| Crystal | Symmetry | Theory | Volume per atom [Å3/atom] |
|---|---|---|---|
| Ti3Ir2Si3 | P-62m, No. 189 | r²SCAN | 15.2 |
| BaTaNbO6 | Cm, No. 8 | PET-MAD-S 1.6+D3(BJ) (machine-learned potential) | 15.5 |